Calculated properties

hybrid DFT (HSE06) gives Al3Ga4N5AsP [Cm, No. 8] (remark: doubtful: it includes the strain energy of another functional's geometry) an energy of mixing from Ga4Al3N5P2 and Ga4Al3N5As2 in the Cm structure of 2.524 meV/atom.